CaZnSi2N4 [I-4] by DFT-r2SCAN -> max. thickness-shear k² 6.5 %, thin-film piezo coefficient e31f (max.) 1.13 C/m2, maximum harvesting FOM (e_31,f)²/(ε_0ε_r) 11.3 GPa
RbSbB2O6 [No. 9] by DFT-r2SCAN -> mean Bader effective charge Q_B of Rb 0.89 e, mean Bader effective charge Q_B of Sb 3.20 e, mean Bader effective charge Q_B of B 2.42 e, mean Bader effective charge Q_B of O -1.49 e